Calculated properties

Crystal & Space group & Method & Remark & Result \\
\hline
InSCl & R3m & rev-vdW-DF2 & - & volume of the conventional unit cell (hexagonal axes, 9 atoms) 249.1 Å³ \\
tetragonal Ti3ZrO8 & I-42m & MACE-MPA-0 (machine-learned potential) & - & volume of the conventional unit cell (24 atoms) 259.4 Å³; volume per atom 10.81 Å³ \\
orthorhombic Pb4PoS3 & Amm2 & r2SCAN+rVV10 & - & volume of the conventional unit cell 463.7 Å³; number of atoms in the cell 16; volume per atom 28.98 Å³ \\
tetragonal FeNi8 & I4/mmm & DFT-r2SCAN & - & volume of the conventional unit cell 191.2 Å³; number of formula units Z 2 \\
hexagonal YbC6 & P6_3/mmc & DFT-PBEsol & - & volume of the conventional unit cell 141.2 Å³; number of formula units Z 2; volume per atom 10.09 Å³ \\
rhombohedral Ge2Sn2S3Se & R3m & DFT-HSE06 & - & volume of the conventional unit cell (hexagonal axes) 572.8 Å³; number of formula units Z 3 \\
ZrGeO4 & Cmmm & DFT-PBE & - & volume of the conventional unit cell (Z = 2) 137.0 Å³ \\
trigonal FeAs2O6 & P-31m & r2SCAN+U & - & volume of the conventional unit cell (9 atoms) 91.62 Å³ \\
rhombohedral LaPdAg2 & R3m & DFT-r2SCAN & - & volume of the conventional unit cell (hexagonal axes) 269.5 Å³; number of atoms in the cell 12; volume per atom 22.46 Å³ \\
tetragonal MgScGa2 & P4/mmm & HISS & - & volume of the conventional unit cell 71.68 Å³; number of atoms in the cell 4 \\
cubic BaSrNiMoO6 & F-43m & r2SCAN+rVV10 & - & volume of the conventional unit cell 499.4 Å³; number of formula units Z 4 \\
cubic TaFeAuAl & F-43m & DFT-HSE06 & not the ground state & volume of the conventional unit cell 250.7 Å³; number of formula units Z 4; volume per atom 15.67 Å³ \\
Sc3ZrAu4 & Im-3m & revTPSS & - & volume of the conventional unit cell 308.2 Å³; number of formula units Z 2; volume per atom 19.26 Å³ \\
LaYCuO4 & Aem2 & MACE-MPA-0 (machine-learned potential) & - & volume of the conventional unit cell 373.1 Å³; number of atoms in the cell 28 \\
Y3Mg2N4Cl & P3m1 & DFT-r2SCAN & - & volume of the conventional unit cell 149.1 Å³; number of formula units Z 1 \\
BaSrSbCl & R3m & DFT-PBEsol & - & volume of the conventional unit cell (hexagonal axes, Z = 3) 428.6 Å³ \\
orthorhombic Ag4Au2Cu & Immm & DFT-HSE06 & - & volume of the conventional unit cell 236.8 Å³; number of atoms in the cell 14; volume per atom 16.91 Å³ \\
orthorhombic MgCdZn2O4 & Amm2 & SevenNet-l3i5 (machine-learned potential) & - & volume of the conventional unit cell 225.0 Å³; number of formula units Z 2 \\
D1a WNi4 & - & SevenNet-l3i5 (machine-learned potential) & - & volume of the conventional unit cell (10 atoms) 117.1 Å³; volume per atom 11.71 Å³ \\
orthorhombic Al2AsPO8 & P222 & PBE+D3(BJ) & - & volume of the conventional unit cell (Z = 1) 175.6 Å³ \\
KPbZrF7 & Cmcm & DFT-r2SCAN & - & volume of the conventional unit cell 721.2 Å³; number of formula units Z 4 \\
tetragonal Mn4FePd3 & I4/mmm & DFT-r2SCAN & - & volume of the conventional unit cell (Z = 2) 228.6 Å³ \\
Ba3Pd2Ag2Zn4 & P-3m1 & DFT-r2SCAN & - & volume of the conventional unit cell (Z = 1) 290.9 Å³ \\
orthorhombic SrSnO3 & Pnma & PBEsol+D3(BJ) & - & volume of the conventional unit cell 261.3 Å³; number of atoms in the cell 20 \\
trigonal CdAs2 & P-3m1 & DFT-PBEsol & - & volume of the conventional unit cell 64.00 Å³; number of formula units Z 1; volume per atom 21.33 Å³ \\
rhombohedral SrNiF6 & R-3m & PET-OMAD-S (machine-learned potential) & - & volume of the conventional unit cell (hexagonal axes) 289.6 Å³; number of formula units Z 3; volume per atom 12.07 Å³ \\
Ti2InTe4 & P2/m & DFT-r2SCAN & - & volume of the conventional unit cell 217.2 Å³; number of atoms in the cell 7; volume per atom 31.03 Å³ \\
hexagonal Zr3Se4 & P6_3/m & r2SCAN+rVV10 & - & volume of the conventional unit cell 351.5 Å³; number of formula units Z 2; volume per atom 25.11 Å³ \\
monoclinic CsNa3S2 & C2/m & PBEsol+D3(BJ) & - & volume of the conventional unit cell 637.5 Å³; number of formula units Z 4 \\
tetragonal K2BaSnTe4 & I-42m & r2SCAN+rVV10 & - & volume of the conventional unit cell 588.6 Å³; number of formula units Z 2 \\
cubic RbCl & Pm-3m & PET-OMat-S (machine-learned potential) & - & volume of the conventional unit cell (Z = 1) 64.20 Å³; volume per atom 32.10 Å³ \\
KTa2S4 & Pmm2 & DFT-r2SCAN & - & volume of the conventional unit cell 157.1 Å³; number of formula units Z 1 \\